First-principles data

Pa2CdAs4 [I-42d]; r2SCAN+rVV10; calculated density 9.22 g/cm^3; E_compound − E_competing phases 151 meV per atom; cohesive energy per atom 4.67 eV atom⁻¹
SbO(PO4) [C2/c]; r2SCAN+rVV10; calculated density 4.49 g/cm^3; E_compound − E_competing phases -105 meV per atom; cohesive energy per atom 4.93 eV atom⁻¹
BaMo2(PO4)3 [Cc]; r2SCAN+U; calculated density 4.00 g/cm^3; E_compound − E_competing phases 14 meV per atom
RbCuPd2S4 [C2/m]; r2SCAN; calculated density 4.04 g/cm^3; E_compound − E_competing phases 49 meV per atom; cohesive energy per atom 3.66 eV atom⁻¹
NaIrP [P4/nmm]; r2SCAN; calculated density 7.71 g/cm^3; cohesive energy per atom 4.44 eV atom⁻¹; DOS at the Fermi level 0.54 per eV per atom
BaSn4Te5 [I4/m]; r2SCAN+rVV10; calculated density 6.06 g/cm^3; E_compound − E_competing phases 51 meV per atom; cohesive energy per atom 3.46 eV atom⁻¹
Mo2F7 [Cmcm]; r2SCAN+U; calculated density 4.13 g/cm^3; E_compound − E_competing phases 58 meV per atom
ReCo3P2 [Pmn21]; r2SCAN; calculated density 10.45 g/cm^3; cohesive energy per atom 5.09 eV atom⁻¹; DOS at the Fermi level 0.203 per eV per atom